{"formula": "Cu2ZnGeTeS3", "sg": "P1", "case": "temperature: 600, bands: hse06, carriers: electrons, doping: 19", "xc": "AMSET without the carriers' screening of phonons (r2SCAN's bands fitted to HSE06's, with spin-orbit coupling)", "Seebeck coefficient with 10¹⁹ electrons per cm³ at 600 K by AMSET [μV/K]": -254, "peak power factor with electrons at 600 K by AMSET [μW/(cm K²)]": 12.9, "peak power factor with electrons at 600 K by AMSET along the best axis [μW/(cm K²)]": 14.9, "ratio of the best axis's peak power factor with electrons at 600 K by AMSET to the worst axis's at that doping": 1.3, "peak figure of merit with electrons at 600 K for an assumed lattice": 0.54}